{"compound": "triclinic Sb₁₆Se₂₁S₃", "space_group": "P-1, no. 2", "system": "electron transport", "method": "r²SCAN with spin–orbit coupling", "remark": "The undoped crystal's own electrons and holes change the coefficient by 10 μV/K or more up to 10¹⁸ per cm³ at 900 K, and the second set's often at heavier doping and lower temperature too. Those values hang on the gap, and on giving electrons and holes the same relaxation time. r2SCAN usually makes a gap too narrow", "thermoelectric power (TEP) at 300 K with doping of 1e+18 per cubic centimetre [μV/K]": -505, "thermoelectric power (TEP) at 300 K with doping of 1e+19 per cubic centimetre [μV/K]": -310, "thermoelectric power (TEP) at 300 K with doping of 1e+20 per cubic centimetre [μV/K]": -132, "thermoelectric power (TEP) at 300 K with doping of 1e+21 per cubic centimetre [μV/K]": -18}
{"compound": "Ca2MgBiSb", "space_group": "Cmc21", "system": "electrons", "method": "HSE06 with spin–orbit coupling", "thermoelectric power (TEP) at 300 K with doping of 1e+18 per cubic centimetre [μV/K]": -382, "thermoelectric power (TEP) at 300 K with doping of 1e+19 per cubic centimetre [μV/K]": -193, "thermoelectric power (TEP) at 300 K with doping of 1e+20 per cubic centimetre [μV/K]": -57}
{"compound": "Dion–Jacobson RbLaNb₂O₇", "space_group": "Imma, no. 74", "system": "electron transport", "method": "HSE06 with spin–orbit coupling", "thermoelectric power (TEP) at 300 K with doping of 1e+18 per cubic centimetre [μV/K]": -543, "thermoelectric power (TEP) at 300 K with doping of 1e+19 per cubic centimetre [μV/K]": -345, "thermoelectric power (TEP) at 300 K with doping of 1e+20 per cubic centimetre [μV/K]": -150, "thermoelectric power (TEP) at 300 K with doping of 1e+21 per cubic centimetre [μV/K]": -22}
{"compound": "tetragonal Be₂GeSiP₄", "space_group": "I-4, no. 82", "system": "holes", "method": "HSE06 with spin–orbit coupling", "thermoelectric power (TEP) at 300 K with doping of 1e+18 per cubic centimetre [μV/K]": 507, "thermoelectric power (TEP) at 300 K with doping of 1e+19 per cubic centimetre [μV/K]": 315, "thermoelectric power (TEP) at 300 K with doping of 1e+20 per cubic centimetre [μV/K]": 151, "thermoelectric power (TEP) at 300 K with doping of 1e+21 per cubic centimetre [μV/K]": 43}
{"compound": "rhombohedral Ba₄Se₃S", "space_group": "R-3m, no. 166", "system": "electron transport", "method": "r²SCAN with spin–orbit coupling", "thermoelectric power (TEP) at 300 K with doping of 1e+18 per cubic centimetre [μV/K]": -498, "thermoelectric power (TEP) at 300 K with doping of 1e+19 per cubic centimetre [μV/K]": -302, "thermoelectric power (TEP) at 300 K with doping of 1e+20 per cubic centimetre [μV/K]": -127}
{"compound": "rucklidgeite (PbBi₂Te₄)", "system": "holes", "method": "r²SCAN with spin–orbit coupling", "remark": "The undoped crystal's own electrons and holes change the coefficient by 10 μV/K or more up to 10¹⁹ per cm³ at 300 K, up to 10²⁰ at 600 K and up to 10²⁰ at 900 K, and the second set's often at heavier doping and lower temperature too. Those values hang on the gap, and on giving electrons and holes the same relaxation time. r2SCAN usually makes a gap too narrow. HSE06 gives these bands a gap of 0.11 eV", "thermoelectric power (TEP) at 300 K with doping of 1e+18 per cubic centimetre [μV/K]": 105, "thermoelectric power (TEP) at 300 K with doping of 1e+19 per cubic centimetre [μV/K]": 268, "thermoelectric power (TEP) at 300 K with doping of 1e+20 per cubic centimetre [μV/K]": 123, "thermoelectric power (TEP) at 300 K with doping of 1e+21 per cubic centimetre [μV/K]": 33}
{"compound": "hexagonal CaZnPb", "space_group": "P6₃mc, no. 186", "system": "electron transport", "method": "HSE06 with spin–orbit coupling", "thermoelectric power (TEP) at 300 K with doping of 1e+18 per cubic centimetre [μV/K]": -23, "thermoelectric power (TEP) at 300 K with doping of 1e+19 per cubic centimetre [μV/K]": -23, "thermoelectric power (TEP) at 300 K with doping of 1e+20 per cubic centimetre [μV/K]": -25, "thermoelectric power (TEP) at 300 K with doping of 1e+21 per cubic centimetre [μV/K]": -24}
{"compound": "alpha-triphosphorus pentanitride", "space_group": "C2/c, no. 15", "system": "electron transport", "method": "HSE06 with spin–orbit coupling", "thermoelectric power (TEP) at 300 K with doping of 1e+18 per cubic centimetre [μV/K]": -610, "thermoelectric power (TEP) at 300 K with doping of 1e+19 per cubic centimetre [μV/K]": -412, "thermoelectric power (TEP) at 300 K with doping of 1e+20 per cubic centimetre [μV/K]": -221}
{"compound": "Ca2MgTeO6", "space_group": "P21/c", "system": "electrons", "method": "HSE06 with spin–orbit coupling", "thermoelectric power (TEP) at 300 K with doping of 1e+18 per cubic centimetre [μV/K]": -412, "thermoelectric power (TEP) at 300 K with doping of 1e+19 per cubic centimetre [μV/K]": -221, "thermoelectric power (TEP) at 300 K with doping of 1e+20 per cubic centimetre [μV/K]": -73}
{"compound": "Ca3Ga2P4", "space_group": "C2/c", "system": "electrons", "method": "r²SCAN with spin–orbit coupling", "thermoelectric power (TEP) at 300 K with doping of 1e+18 per cubic centimetre [μV/K]": -542, "thermoelectric power (TEP) at 300 K with doping of 1e+19 per cubic centimetre [μV/K]": -352, "thermoelectric power (TEP) at 300 K with doping of 1e+20 per cubic centimetre [μV/K]": -208, "thermoelectric power (TEP) at 300 K with doping of 1e+21 per cubic centimetre [μV/K]": -99}
{"compound": "trigonal SrAl₂Si₂", "space_group": "P-3m1, no. 164", "system": "electron transport", "method": "HSE06 with spin–orbit coupling", "thermoelectric power (TEP) at 300 K with doping of 1e+18 per cubic centimetre [μV/K]": -49, "thermoelectric power (TEP) at 300 K with doping of 1e+19 per cubic centimetre [μV/K]": -56, "thermoelectric power (TEP) at 300 K with doping of 1e+20 per cubic centimetre [μV/K]": -82, "thermoelectric power (TEP) at 300 K with doping of 1e+21 per cubic centimetre [μV/K]": -27}
{"compound": "monoclinic GaAl₂P₃", "space_group": "Cc, no. 9", "system": "holes", "method": "HSE06 with spin–orbit coupling", "thermoelectric power (TEP) at 300 K with doping of 1e+18 per cubic centimetre [μV/K]": 563, "thermoelectric power (TEP) at 300 K with doping of 1e+19 per cubic centimetre [μV/K]": 367, "thermoelectric power (TEP) at 300 K with doping of 1e+20 per cubic centimetre [μV/K]": 187, "thermoelectric power (TEP) at 300 K with doping of 1e+21 per cubic centimetre [μV/K]": 55}
{"compound": "trigonal BaZrTeO₆", "space_group": "P-31c, no. 163", "system": "holes", "method": "HSE06 with spin–orbit coupling", "thermoelectric power (TEP) at 300 K with doping of 1e+18 per cubic centimetre [μV/K]": 673, "thermoelectric power (TEP) at 300 K with doping of 1e+19 per cubic centimetre [μV/K]": 476, "thermoelectric power (TEP) at 300 K with doping of 1e+20 per cubic centimetre [μV/K]": 286, "thermoelectric power (TEP) at 300 K with doping of 1e+21 per cubic centimetre [μV/K]": 117}
{"compound": "triclinic Ca₄MgAl₂Si₃O₁₄", "space_group": "P1, no. 1", "system": "holes", "method": "HSE06 with spin–orbit coupling", "remark": "The holes are so heavy that they may hop rather than move in bands, which the calculation assumes", "thermoelectric power (TEP) at 300 K with doping of 1e+18 per cubic centimetre [μV/K]": 716, "thermoelectric power (TEP) at 300 K with doping of 1e+19 per cubic centimetre [μV/K]": 517, "thermoelectric power (TEP) at 300 K with doping of 1e+20 per cubic centimetre [μV/K]": 318, "thermoelectric power (TEP) at 300 K with doping of 1e+21 per cubic centimetre [μV/K]": 106}
{"compound": "monoclinic Ca₄SnSe₅", "space_group": "C2/m, no. 12", "system": "holes", "method": "HSE06 with spin–orbit coupling", "thermoelectric power (TEP) at 300 K with doping of 1e+18 per cubic centimetre [μV/K]": 599, "thermoelectric power (TEP) at 300 K with doping of 1e+19 per cubic centimetre [μV/K]": 401, "thermoelectric power (TEP) at 300 K with doping of 1e+20 per cubic centimetre [μV/K]": 209, "thermoelectric power (TEP) at 300 K with doping of 1e+21 per cubic centimetre [μV/K]": 66}
{"compound": "orthorhombic magnesium tellurite", "space_group": "Pnma, no. 62", "system": "holes", "method": "HSE06 with spin–orbit coupling", "thermoelectric power (TEP) at 300 K with doping of 1e+18 per cubic centimetre [μV/K]": 698, "thermoelectric power (TEP) at 300 K with doping of 1e+19 per cubic centimetre [μV/K]": 500, "thermoelectric power (TEP) at 300 K with doping of 1e+20 per cubic centimetre [μV/K]": 302, "thermoelectric power (TEP) at 300 K with doping of 1e+21 per cubic centimetre [μV/K]": 112}
{"compound": "rhombohedral silver zirconium phosphate", "space_group": "R-3c, no. 167", "system": "holes", "method": "r²SCAN with spin–orbit coupling", "remark": "The holes are so heavy that they may hop rather than move in bands, which the calculation assumes", "thermoelectric power (TEP) at 300 K with doping of 1e+18 per cubic centimetre [μV/K]": 695, "thermoelectric power (TEP) at 300 K with doping of 1e+19 per cubic centimetre [μV/K]": 497, "thermoelectric power (TEP) at 300 K with doping of 1e+20 per cubic centimetre [μV/K]": 303, "thermoelectric power (TEP) at 300 K with doping of 1e+21 per cubic centimetre [μV/K]": 135}
{"compound": "BaMg4Si3", "space_group": "P4/mmm", "system": "holes", "method": "r²SCAN with spin–orbit coupling", "remark": "The undoped crystal's own electrons and holes change the coefficient by 10 μV/K or more up to 10²¹ per cm³ at 300 K, up to 10²¹ at 600 K and up to 10²¹ at 900 K, and the second set's often at heavier doping and lower temperature too. Those values hang on the overlap, and on giving electrons and holes the same relaxation time. r2SCAN can close a real gap. HSE06 gives these bands no gap", "thermoelectric power (TEP) at 300 K with doping of 1e+18 per cubic centimetre [μV/K]": 24, "thermoelectric power (TEP) at 300 K with doping of 1e+19 per cubic centimetre [μV/K]": 25, "thermoelectric power (TEP) at 300 K with doping of 1e+20 per cubic centimetre [μV/K]": 30, "thermoelectric power (TEP) at 300 K with doping of 1e+21 per cubic centimetre [μV/K]": 52}
{"compound": "rhombohedral MgZrN₂", "space_group": "R-3m, no. 166", "system": "electron transport", "method": "r²SCAN with spin–orbit coupling", "thermoelectric power (TEP) at 300 K with doping of 1e+18 per cubic centimetre [μV/K]": -493, "thermoelectric power (TEP) at 300 K with doping of 1e+19 per cubic centimetre [μV/K]": -298, "thermoelectric power (TEP) at 300 K with doping of 1e+20 per cubic centimetre [μV/K]": -124, "thermoelectric power (TEP) at 300 K with doping of 1e+21 per cubic centimetre [μV/K]": -32}
{"compound": "Lu2Ge2O7", "space_group": "C2/m", "system": "holes", "method": "r²SCAN with spin–orbit coupling", "remark": "The holes are so heavy that they may hop rather than move in bands, which the calculation assumes", "thermoelectric power (TEP) at 300 K with doping of 1e+18 per cubic centimetre [μV/K]": 746, "thermoelectric power (TEP) at 300 K with doping of 1e+19 per cubic centimetre [μV/K]": 548, "thermoelectric power (TEP) at 300 K with doping of 1e+20 per cubic centimetre [μV/K]": 351, "thermoelectric power (TEP) at 300 K with doping of 1e+21 per cubic centimetre [μV/K]": 161}
{"compound": "monoclinic Mg₃WO₆", "space_group": "P2₁/c, no. 14", "system": "holes", "method": "HSE06 with spin–orbit coupling", "thermoelectric power (TEP) at 300 K with doping of 1e+18 per cubic centimetre [μV/K]": 701, "thermoelectric power (TEP) at 300 K with doping of 1e+19 per cubic centimetre [μV/K]": 503, "thermoelectric power (TEP) at 300 K with doping of 1e+20 per cubic centimetre [μV/K]": 309, "thermoelectric power (TEP) at 300 K with doping of 1e+21 per cubic centimetre [μV/K]": 136}
{"compound": "brucite magnesium hydroxide", "space_group": "P-3m1, no. 164", "system": "holes", "method": "r²SCAN with spin–orbit coupling", "thermoelectric power (TEP) at 300 K with doping of 1e+18 per cubic centimetre [μV/K]": 754, "thermoelectric power (TEP) at 300 K with doping of 1e+19 per cubic centimetre [μV/K]": 556, "thermoelectric power (TEP) at 300 K with doping of 1e+20 per cubic centimetre [μV/K]": 359, "thermoelectric power (TEP) at 300 K with doping of 1e+21 per cubic centimetre [μV/K]": 171}
{"compound": "Ca2(PO4)Cl", "space_group": "Pbcm", "system": "holes", "method": "r²SCAN with spin–orbit coupling", "thermoelectric power (TEP) at 300 K with doping of 1e+18 per cubic centimetre [μV/K]": 676, "thermoelectric power (TEP) at 300 K with doping of 1e+19 per cubic centimetre [μV/K]": 478, "thermoelectric power (TEP) at 300 K with doping of 1e+20 per cubic centimetre [μV/K]": 284, "thermoelectric power (TEP) at 300 K with doping of 1e+21 per cubic centimetre [μV/K]": 108}
{"compound": "ilmenite cadmium metastannate", "system": "electron transport", "method": "r²SCAN with spin–orbit coupling", "thermoelectric power (TEP) at 300 K with doping of 1e+18 per cubic centimetre [μV/K]": -293, "thermoelectric power (TEP) at 300 K with doping of 1e+19 per cubic centimetre [μV/K]": -120, "thermoelectric power (TEP) at 300 K with doping of 1e+20 per cubic centimetre [μV/K]": -31}
{"compound": "orthorhombic Ba₂TiSe₃S", "space_group": "Immm, no. 71", "system": "electron transport", "method": "r²SCAN with spin–orbit coupling", "remark": "The undoped crystal's own electrons and holes change the coefficient by 10 μV/K or more up to 10¹⁹ per cm³ at 300 K, up to 10²⁰ at 600 K and up to 10²⁰ at 900 K, and the second set's often at heavier doping and lower temperature too. Those values hang on the gap, and on giving electrons and holes the same relaxation time. r2SCAN usually makes a gap too narrow. HSE06 gives these bands a gap of 0.36 eV", "thermoelectric power (TEP) at 300 K with doping of 1e+18 per cubic centimetre [μV/K]": -54, "thermoelectric power (TEP) at 300 K with doping of 1e+19 per cubic centimetre [μV/K]": -76, "thermoelectric power (TEP) at 300 K with doping of 1e+20 per cubic centimetre [μV/K]": -49}
{"compound": "orthorhombic SrMgSi", "space_group": "Pnma, no. 62", "system": "electron transport", "method": "HSE06 with spin–orbit coupling", "thermoelectric power (TEP) at 300 K with doping of 1e+18 per cubic centimetre [μV/K]": -400, "thermoelectric power (TEP) at 300 K with doping of 1e+19 per cubic centimetre [μV/K]": -208, "thermoelectric power (TEP) at 300 K with doping of 1e+20 per cubic centimetre [μV/K]": -74, "thermoelectric power (TEP) at 300 K with doping of 1e+21 per cubic centimetre [μV/K]": -48}
{"compound": "ScPSe2S2", "space_group": "P-1", "system": "electrons", "method": "HSE06 with spin–orbit coupling", "thermoelectric power (TEP) at 300 K with doping of 1e+18 per cubic centimetre [μV/K]": -541, "thermoelectric power (TEP) at 300 K with doping of 1e+19 per cubic centimetre [μV/K]": -344, "thermoelectric power (TEP) at 300 K with doping of 1e+20 per cubic centimetre [μV/K]": -155, "thermoelectric power (TEP) at 300 K with doping of 1e+21 per cubic centimetre [μV/K]": -28}
{"compound": "monoclinic magnesium dimolybdate", "space_group": "P2₁, no. 4", "system": "holes", "method": "r²SCAN with spin–orbit coupling", "remark": "The holes are so heavy that they may hop rather than move in bands, which the calculation assumes", "thermoelectric power (TEP) at 300 K with doping of 1e+18 per cubic centimetre [μV/K]": 828, "thermoelectric power (TEP) at 300 K with doping of 1e+19 per cubic centimetre [μV/K]": 630, "thermoelectric power (TEP) at 300 K with doping of 1e+20 per cubic centimetre [μV/K]": 431, "thermoelectric power (TEP) at 300 K with doping of 1e+21 per cubic centimetre [μV/K]": 228}
{"compound": "monoclinic SiPN₃", "space_group": "P2₁, no. 4", "system": "holes", "method": "HSE06 with spin–orbit coupling", "thermoelectric power (TEP) at 300 K with doping of 1e+18 per cubic centimetre [μV/K]": 660, "thermoelectric power (TEP) at 300 K with doping of 1e+19 per cubic centimetre [μV/K]": 462, "thermoelectric power (TEP) at 300 K with doping of 1e+20 per cubic centimetre [μV/K]": 270, "thermoelectric power (TEP) at 300 K with doping of 1e+21 per cubic centimetre [μV/K]": 112}
{"compound": "monoclinic Ag₂InGaTe₂Se₂", "space_group": "C2, no. 5", "system": "holes", "method": "HSE06 with spin–orbit coupling", "thermoelectric power (TEP) at 300 K with doping of 1e+18 per cubic centimetre [μV/K]": 442, "thermoelectric power (TEP) at 300 K with doping of 1e+19 per cubic centimetre [μV/K]": 263, "thermoelectric power (TEP) at 300 K with doping of 1e+20 per cubic centimetre [μV/K]": 124, "thermoelectric power (TEP) at 300 K with doping of 1e+21 per cubic centimetre [μV/K]": 38}
{"compound": "Tb2SnS5", "space_group": "Pbam", "system": "electrons", "method": "r²SCAN with spin–orbit coupling", "remark": "The undoped crystal's own electrons and holes change the coefficient by 10 μV/K or more up to 10¹⁸ per cm³ at 600 K and up to 10¹⁹ at 900 K, and the second set's often at heavier doping and lower temperature too. Those values hang on the gap, and on giving electrons and holes the same relaxation time. r2SCAN usually makes a gap too narrow. In the DFT code and without spin-orbit coupling, HSE06 gives these bands a gap of 0.93 eV", "thermoelectric power (TEP) at 300 K with doping of 1e+18 per cubic centimetre [μV/K]": -320, "thermoelectric power (TEP) at 300 K with doping of 1e+19 per cubic centimetre [μV/K]": -145, "thermoelectric power (TEP) at 300 K with doping of 1e+20 per cubic centimetre [μV/K]": -56}
{"compound": "orthorhombic SrAg₂GeS₄", "space_group": "I222, no. 23", "system": "electron transport", "method": "r²SCAN with spin–orbit coupling", "remark": "The undoped crystal's own electrons and holes change the coefficient by 10 μV/K or more up to 10¹⁸ per cm³ at 900 K, and the second set's often at heavier doping and lower temperature too. Those values hang on the gap, and on giving electrons and holes the same relaxation time. r2SCAN usually makes a gap too narrow. HSE06 gives these bands a gap of 1.41 eV", "thermoelectric power (TEP) at 300 K with doping of 1e+18 per cubic centimetre [μV/K]": -333, "thermoelectric power (TEP) at 300 K with doping of 1e+19 per cubic centimetre [μV/K]": -154, "thermoelectric power (TEP) at 300 K with doping of 1e+20 per cubic centimetre [μV/K]": -66}